Computed values

YHf3Pd12 in P4/mmm, #123 was studied in DFT-r2SCAN, where its ratio of absorption cross-section to particle volume for a small sphere suspended in water at wavelengths of 400 to 700 nm equals 6.5 μm²/μm³ and its ratio of absorption cross-section to particle volume for a small sphere suspended in water at wavelengths of 700 to 1350 nm equals 1.4 μm²/μm³.

Within DFT-r2SCAN, Sr2Ca in Cmcm is found to have a m(Ca) of 0.05 Bohr magnetons.

KH4F5 in I41/a, #88 was studied in DFT-r2SCAN, where its root-mean-square displacement of K along one axis at 298 K equals 0.177 Å, its root-mean-square displacement of H along one axis at 298 K equals 0.217 Å and its root-mean-square displacement of F along one axis at 298 K equals 0.213 Å.

Within HSE06+SOC, HfZr2N4 in Cmcm, #63 is found to have an undoped a-axis Seebeck coefficient at 600 K of -608 μV/K, an undoped a-axis Seebeck coefficient at 900 K of -427 μV/K, a Seebeck coefficient S_b of the undoped material at 600 K of -345 μV/K, a Seebeck coefficient S_b of the undoped material at 900 K of -235 μV/K, an undoped c-axis Seebeck coefficient at 600 K of 279 μV/K and an undoped c-axis Seebeck coefficient at 900 K of 222 μV/K.

Zr3NbAl2C2 in P-3m1 was studied in SevenNet-l3i5 (machine-learned potential), where its average volume per atom equals 16.9 Å^3/atom.

La12Ga9Ge11 in Amm2, #38 was studied in DFT-r2SCAN, where its La 5d PDOS per atom integrated over occupied states equals 2.2, its mean energy of the filled lanthanum 5d states measured from the Fermi level equals -2.16 eV, its La 4f PDOS per atom integrated over occupied states equals 0.2, its mean energy of the filled lanthanum 4f states measured from the Fermi level equals -1.49 eV, its Ga 4s PDOS per atom integrated over occupied states equals 1.1 and its mean energy of the filled gallium 4s states measured from the Fermi level equals -5.86 eV.

non-crystalline As29Sb10In9Se52 was studied in r2SCAN+rVV10 (remark: a learned potential made the glass), where its mean Born charge of As equals 1.11 e, its mean Born charge of In equals 3.19 e, its mean Born charge of Sb equals 2.89 e and its mean Born charge of Se equals -1.74 e.

IrTe6I3 in R-3c, #167 was studied in DFT (LDA), where its calculated band gap equals 0.76 eV.